Bi4Si3Se12 (space group I-43d) was studied in r2SCAN+rVV10, where its total spin moment equals 0.00 μB per formula unit.

BaCrS₂ (space group #129) was studied in mBEEF (remark: other calculations of this phase find no net moment), where its magnetic moment equals 4.0 μB per formula unit.

Within r2SCAN+rVV10, super-Cmcm InSb is found to have a total spin moment of 0.00 μB per formula unit.

Ba₂AgBiTi₄O₁₂ (space group #38) was studied in r2SCAN, where its total magnetic moment equals 0.00 μB/formula unit.

VW3Se7Te (space group P3m1) was studied in HSE06+D3(BJ) (remark: another spin order may be lower), where its total magnetic moment per formula unit equals 1.03 μ_B.

Within vdW-DF-cx, MoReSe₄ (space group #187) is found to have a total magnetic moment per formula unit of 0.00 μ_B.

Within r2SCAN, RhSiB (space group F-43m) is found to have a total spin moment of 0.00 μB/formula unit.

Within r2SCAN, Li₆Cr₃Be₂Si₆F₆ (space group #139) is found to have a magnetic moment per formula unit of 0.00 μB.

CrFe₂Pd₂ (space group #69) was studied in PBEsol (remark: doubtful; another spin order may be lower), where its net magnetisation equals 3.38 μB per formula unit.

EuBi₂O₄Cl (space group #123) was studied in r2SCAN+rVV10, where its magnetic moment equals 0.00 μB/formula unit.

CaPtO₂ (space group #12) was studied in r2SCAN, where its total spin moment equals 0.00 μB per formula unit.

M′-NdTaO₄ was studied in r2SCAN (remark: 4f moments left out), where its magnetic moment equals 0.00 μB per formula unit.

Within r2SCAN, Zr₄InC₂ (space group #63) is found to have a net moment per formula unit of 0.00 μB.

WMoS4 (space group Pmn21) was studied in r2SCAN, where its total magnetic moment per formula unit equals 0.00 μB.

Na₂Ta₂O₅F₂ (space group #109) was studied in r2SCAN, where its magnetic moment equals 0.00 μB per formula unit.

Within r2SCAN, Y₄Pb₂SnSi (space group #38) is found to have a total magnetic moment of 0.00 μB per formula unit.

Within HSEsol, CsRb₂Ag₃P₂ (space group #166) is found to have a total spin moment of 0.00 μB per formula unit.

Within r2SCAN, WReSi₂ (space group #187) is found to have a total magnetic moment per formula unit of 0.00 μ_B.

Within r2SCAN+U, Co3Cr4(PO4)6 (space group P-1) is found to have a magnetic moment per formula unit of 0.00 μB.

Hf₃GeO₈ (space group #121) was studied in r2SCAN, where its magnetic moment per formula unit equals 0.00 μB.

Zr₃PbC (space group #63) was studied in r2SCAN, where its magnetic moment per formula unit equals 0.00 μB.

Ir₂Co₃Rh (space group #25) was studied in PBEsol (remark: doubtful: two programs disagree under PBEsol; another spin order may be lower), where its net magnetic moment equals 4.51 μB/formula unit.

Within PBE, LiFe₂Be₃ (space group #194) is found to have a magnetic moment of 3.8 μB per formula unit.

Within r2SCAN, Th₂Ru₂In (space group #127) is found to have a net magnetic moment of 0.00 μB per formula unit.